First-principles data

With r2SCAN meta-GGA, we obtain for hexagonal Mn5Ge3 (space group P63/mcm) a distance to the convex hull of 0.0 meV/atom, a cohesive energy per atom of 3.67 eV per atom, a N(EF) of 0.41 per eV per atom, a bare electronic specific heat coefficient γ of 7.76 mJ/(mol K²) and a volumetric mass density of 7.31 g/cm3.